1. HgLiRbSe$_{2}$ (No. 119): DFT (PBEsol) (remark: doubtful) conventional cell volume (Z = 2) 261.9 Å³, volume per atom 26.19 Å³
2. C14 Co$_{2}$Mg (No. 194): r2SCAN meta-GGA conventional cell volume 157.4 Å³, number of formula units Z 4
3. W3VCrN5 (R3m): DFT (PBEsol) (remark: not the ground state) conventional cell volume (hexagonal axes) 282.5 Å³, number of formula units Z 3
4. Al6NP5 (C222): DFT (PBEsol) conventional cell volume (Z = 2) 444.8 Å³
5. SnTaBa$_{2}$O$_{6}$ (No. 123): DFT (PBE) conventional cell volume 154.3 Å³, number of formula units Z 1, volume per atom 15.43 Å³
6. ordered Sr$_{0.5}$Ca$_{0.5}$ (No. 123): DFT (PBEsol) conventional cell volume (2 atoms) 92.07 Å³
7. VGeAs (P4/nmm): r2SCAN meta-GGA conventional cell volume (6 atoms) 91.20 Å³
8. PbAuDy (No. 216): MS-B86bl conventional cell volume 318.6 Å³, number of atoms in the cell 12